DFT results

## BaPr5P4 [R-3m, #166]
r²SCAN+rVV10 results
frequency of the lowest-lying optical mode: -18 1/cm
maximum zone-center phonon frequency without the nonanalytic correction: 293 1/cm